Computed values

Q: What does r2SCAN+D4 give for SbCl4F [I-4]?
A: The total magnetic moment is 0.00 μB per formula unit.

Task: estimate the DFT (r2SCAN) result for CrCuMgSnVZn [P4/mmm].
Answer: magnetic moment 0.00 μB/formula unit

Task: estimate the r2SCAN+rVV10 result for Y2Zn5Si [Cmcm].
Answer: total magnetic moment per formula unit 0.00 μ_B

Q: What does DFT (r2SCAN) give for CuO56Ti15WY15 [R-3m]?
A: The total magnetic moment per formula unit is 0.00 μB.

Task: estimate the r2SCAN+D4 result for KEuGeS4 [P21].
Answer: total spin moment per formula unit 6.00 μB

Task: estimate the DFT (r2SCAN) result for Mg2PdSb [Fm-3m].
Answer: magnetic moment 0.00 μB/formula unit

Task: estimate the hybrid DFT (HSE06) result for antiferrodistortive europium titanate.
Answer: magnetic moment per formula unit 0.00 μB

Task: estimate the hybrid DFT (HSE06) result for MgMnTe2 [P-4m2].
Answer: magnetic moment 0.00 μB per formula unit

Q: What does DFT (r2SCAN) give for YTa3N6 [C2/m]?
A: The magnetic moment per formula unit is 0.00 μB.

Task: estimate the DFT (r2SCAN) result for Co2CuPd [P4mm] (remark: another spin order may be lower).
Answer: net moment 3.92 μB/formula unit

Task: estimate the DFT (PBE) result for Co5Ge2Si3 [C2/m] (remark: another spin order may be lower).
Answer: magnetic moment 1.67 μB per formula unit

Q: What does DFT (r2SCAN) give for LaMnZn11 [C2/m]?
A: The M_tot is 0.00 μB per formula unit.

Q: What does DFT (r2SCAN) give for Ga2Mg2S3Se2 [P1]?
A: The total magnetic moment is 0.00 μB/formula unit.

Q: What does DFT (r2SCAN) give for Ga2Y3Zn [P-3m1]?
A: The net magnetic moment is 0.00 μB per formula unit.

Task: estimate the DFT (LDA) result for bismuth manganite [Pm-3m] (remark: another spin order may be lower).
Answer: net moment 3.76 μB/formula unit

Task: estimate the DFT (r2SCAN) result for BaFeI4 [I-42m] (remark: the magnetic order is undecided).
Answer: total spin moment per formula unit 4.00 μB

Q: What does r2SCAN+D4 give for titanium trisulfide [P21/m]?
A: The net moment is 0.00 μB/formula unit.

Q: What does DFT (PBEsol) give for MoFeIrSi [R3m]?
A: The magnetic moment is 0.00 μB/formula unit.

Q: What does DFT (r2SCAN) give for Cs2NaVO4 [P21/m]?
A: The net moment is 0.00 μB/formula unit.

Task: estimate the r2SCAN+rVV10 result for gallium(III) telluride [Cc].
Answer: magnetic moment per formula unit 0.00 μB

Q: What does r2SCAN+rVV10 give for zirconium trichloride [Pnna]?
A: The magnetic moment is 1.0 μB/formula unit.

Q: What does DFT (PBE) give for CrSi2Zr [Immm]?
A: The magnetic moment per formula unit is 0.00 μB.

Task: estimate the DFT (r2SCAN) result for KAsTeO6 [P312].
Answer: M_tot 0.00 μB per formula unit

Task: estimate the DFT (r2SCAN) result for gamma-iron disilicide.
Answer: magnetic moment 0.00 μB/formula unit